Computed values

a-Hf24.3Zr13.1O38.2N24.4; r2SCAN+rVV10 (remark: a learned potential made the glass); mass per unit volume: 8.37 g/cm^3
orthorhombic Cu6InGe (Pmm2); r2SCAN+rVV10; theoretical density: 9.13 g/cm^3; energy relative to the most stable decomposition products: 22 meV per atom; cohesive energy per atom: 3.93 eV atom⁻¹; density of states at the Fermi level: 0.29 per eV per atom
calcium-ferrite-type NaFeSnO4; r2SCAN+U; theoretical density: 5.46 g/cm^3; energy relative to the most stable decomposition products: 32 meV per atom
tetragonal Al5SbTe2 (I-42m); r2SCAN+rVV10; theoretical density: 3.61 g/cm^3; energy relative to the most stable decomposition products: 193 meV per atom; cohesive energy per atom: 3.40 eV atom⁻¹